compound  theory  remark  result
Ti(10-10) on SiC(110) (F-43m)  r²SCAN+rVV10  this method failed a lab check: work of separation  work per unit area to separate the interface into two free surfaces 4.40 J/m^2
Ti(0001)–CoSi(110) interface  r²SCAN+rVV10  this method failed its lab check  reversible work per unit area to separate the interface into two free surfaces 4.20 J/m^2; work of adhesion (lesser of the work of separation and twice the metal surface energy) 4.20 J/m^2; wetting angle θ 42 degrees
cubic GeTe(100) on BaZrO3(100), coincidence cell 3  r²SCAN+rVV10  -  work per unit area to separate the interface into two free surfaces 0.656 J/m^2; shortest nearest-neighbor distance across the interface 1.80 angstrom; interfacial dipole 2.04 eV
HfTe2(0001) on AlAs(110)  r²SCAN+rVV10  this method failed a lab check: work of separation  work per unit area to separate the interface into two free surfaces 0.22 J/m^2
ZrGeO4(001) on Pb3O4(100)  r²SCAN+rVV10  -  work per unit area to separate the interface into two free surfaces 0.79 J/m^2; shortest nearest-neighbor distance across the interface 2.09 angstrom; interfacial dipole 0.96 eV
Pm-3n Nb3Sn(110) on Pm-3m Ti3InN(110)  r²SCAN+rVV10  -  work per unit area to separate the interface into two free surfaces 4.84 J/m^2; shortest nearest-neighbor distance across the interface 2.64 angstrom; work function difference (film minus the substrate) 0.268 eV
P63mc CdS(10-10) on Fm-3m CaO(100)  r²SCAN+rVV10  -  work per unit area to separate the interface into two free surfaces 0.651 J/m^2; shortest nearest-neighbor distance across the interface 2.26 angstrom; interfacial dipole 1.93 eV
P-6m2 MoP(10-10) on Fmmm Rb2P3(111)  r²SCAN+rVV10  this method failed a lab check: work of separation  work per unit area to separate the interface into two free surfaces 0.58 J/m^2
cubic CdS(110) on ferroelectric orthorhombic ZrO2(110)  r²SCAN+rVV10  -  work per unit area to separate the interface into two free surfaces 0.89 J/m^2; shortest nearest-neighbor distance across the interface 2.18 angstrom; interfacial dipole 1.02 eV
SrSn(111) on Ba2HfS4(110)  r²SCAN+rVV10  this method failed a lab check: work of separation  work per unit area to separate the interface into two free surfaces 0.73 J/m^2
CuCrO2(1-102) on InP(100)  r²SCAN+rVV10  -  work per unit area to separate the interface into two free surfaces 0.901 J/m^2; shortest nearest-neighbor distance across the interface 2.17 angstrom; interfacial dipole -0.0698 eV
Cm B4C(010) on R-3 Zn2SiO4(11-20)  r²SCAN+rVV10  -  work per unit area to separate the interface into two free surfaces 3.37 J/m^2; shortest nearest-neighbor distance across the interface 1.43 angstrom; interfacial dipole -0.893 eV